DFT results

larnite (dicalcium silicate), neutral oxygen-site vacancy; r2SCAN with the RPA's correction; RPA-corrected oxygen vacancy formation energy: 6.08 eV